First-principles data

1. zinc manganese oxide ZnMnO2 (R-3m): r2SCAN+U unit cell volume (hexagonal axes, Z = 3) 124.1 Å³
2. Hg3Cd2S3Se2 (Imm2): Stillinger-Weber (force field) unit cell volume 522.8 Å³, number of formula units Z 2
3. V5IrPt4 (P4/mmm): r2SCAN unit cell volume 141.1 Å³, number of formula units Z 1
4. ordered In0.8Al0.2P0.2As0.8 (Imm2): PBEsol unit cell volume 529.0 Å³, number of atoms in the cell 20
5. Fe2Co3Ga (P-3m1): PET-OMat-S (machine-learned potential) unit cell volume 139.8 Å³, number of atoms in the cell 12
6. rock-salt LiBr (Fm-3m): MACE-MPA-0 (machine-learned potential) unit cell volume (8 atoms) 168.9 Å³
7. BiSbSTeSe (Cm): PET-OMat-S+D3(BJ) (machine-learned potential) unit cell volume (20 atoms) 567.4 Å³
8. ZnSnO3 (Pnma): PBEsol unit cell volume (Z = 4) 221.0 Å³